When orthorhombic aluminium tantalate [Cmmm] is calculated with r²SCAN, the electron self-trapping energy is 0.50 eV and the depth of the self-trapped electron's level is 1.57 eV.
When orthorhombic AlLu3O6 [Cmc2_1] is calculated with r²SCAN, the electron self-trapping energy is 0.32 eV, the depth of the self-trapped electron's level is 2.02 eV and the depth of the level of an electron self-trapped on Lu is 2.02 eV.